Simulation summary

[PET-OMAD-S (machine-learned potential)] CdTa3 [Cmmm]: cell volume = 144.4 Å³, number of formula units Z = 2
[PET-MAD-S 1.6 (machine-learned potential)] Ta4Nb5 [P-3m1]: cell volume = 164.0 Å³, number of atoms in the cell = 9
[HISS] KAg2SbSe4 [I-42m]: cell volume = 469.6 Å³, number of atoms in the cell = 16, volume per atom = 29.35 Å³
[r²SCANh] NaCl-type NTh: cell volume = 137.5 Å³, number of formula units Z = 4
[r²SCAN] Rh6GeBiAs3 [P-6m2]: cell volume = 172.5 Å³, number of atoms in the cell = 11
[r²SCAN] Nb2Fe [P42/mnm]: cell volume = 479.1 Å³, number of formula units Z = 10
[GGA-PBEsol] Cd2Zn3S5 [C2]: cell volume = 424.4 Å³, number of formula units Z = 2
[HSE] A15 SbV3 [Pm-3n]: cell volume = 115.9 Å³, number of formula units Z = 2, volume per atom = 14.49 Å³
[PET-OMat-S (machine-learned potential)] Ga3Al [I4/mmm]: cell volume (8 atoms) = 145.9 Å³
[r²SCAN] Ag2F6Zn [P21/c]: cell volume (18 atoms) = 261.7 Å³
[HSE] ordered Ga0.2Al0.8P [I-4m2]: cell volume (20 atoms) = 408.9 Å³, volume per atom = 20.44 Å³
[HISS] AlNiRuTa [F-43m]: cell volume = 220.2 Å³, number of formula units Z = 4
[rVV10] BiO6Pb2Ta [Pmm2]: cell volume = 173.2 Å³, number of atoms in the cell = 10
[WC] AgAlSr2 [P21/m]: cell volume (Z = 2) = 250.4 Å³
[r²SCAN] AuZr4N3 [P63/mmc]: cell volume (16 atoms) = 227.8 Å³
[GGA-PBE] fcc Ir [Fm-3m]: cell volume = 57.87 Å³, number of atoms in the cell = 4
[r²SCAN+U] CaF6Mn [Fm-3m]: cell volume (32 atoms) = 530.9 Å³
[r²SCAN] C2FIn3 [P-1]: cell volume = 1389 Å³, number of atoms in the cell = 72, volume per atom = 19.29 Å³
[SevenNet-0 (machine-learned potential)] InTlBi2 [I-42d]: cell volume (Z = 4) = 659.9 Å³, volume per atom = 41.24 Å³
[PBE+U] CaCo3Ir4O12 [Im-3]: cell volume = 435.2 Å³, number of atoms in the cell = 40
[PET-OMat-S (machine-learned potential)] CuP2 [P21/c]: cell volume = 193.5 Å³, number of formula units Z = 4
[HSE] Ag [Pm-3n]: cell volume = 146.4 Å³, number of atoms in the cell = 8
[r²SCAN] EuSi3 [I-4m2]: cell volume = 163.7 Å³, number of atoms in the cell = 8, volume per atom = 20.46 Å³
[r²SCAN+rVV10] CaCl6Tc [C2/m]: cell volume (16 atoms) = 473.3 Å³, volume per atom = 29.58 Å³
[r²SCAN] Cu5MgZn7 [Imm2]: cell volume = 354.6 Å³, number of formula units Z = 2, volume per atom = 13.64 Å³
[LDA] AsSc2 [P4/nmm]: cell volume = 111.5 Å³, number of formula units Z = 2
[r²SCAN] ordered Hf0.75Ti0.25O2 [Cmmm]: cell volume (24 atoms) = 249.7 Å³
[GGA-PBEsol] Al10Cu3PtRh [Pm]: cell volume (15 atoms) = 245.7 Å³
[GGA-PBEsol] CaO [P63/mmc]: cell volume (Z = 2) = 64.29 Å³, volume per atom = 16.07 Å³
[GGA-PBEsol] Al2N5Sc3 [R-3m]: cell volume (hexagonal axes) = 301.5 Å³, number of formula units Z = 3
[MS2] BeHg3SeTe3 [Amm2]: cell volume (Z = 2) = 474.9 Å³
[Stillinger-Weber (force field)] Cd4SSe3 [Cm]: cell volume = 431.2 Å³, number of formula units Z = 2